First-principles data

Q: What does r2SCAN+rVV10 give for tetragonal AuGaTe2 (No. 122)?
A: The shortest Ga–Te bond length is 2.64 Å and the shortest Au–Te bond length is 2.71 Å.

Q: What does PET-OMAD-S (machine-learned potential) give for orthorhombic Pt5Al (No. 65)?
A: The min. optical phonon freq. at Γ (imag. as negative) is 90.49 cm^-1.

Q: What does r²SCAN give for HfNbC (Pmn21)?
A: The Bader volume averaged over Hf sites is 15.2 Å3, the Bader volume averaged over Nb sites is 17.2 Å3 and the Bader volume averaged over C sites is 13.1 Å3.

Task: estimate the r2SCAN+rVV10 shifted to the HSE06 gap result for BaInAlTe4 (P4/nbm).
Answer: static refractive index n(0) 2.63, ε_∞ 6.94, real part of the complex refractive index at 589 nm 3.00, static electronic birefringence 0.244, Δn at 589 nm 0.377 and E_onset (direct absorption, α = 1/μm) 2.03 eV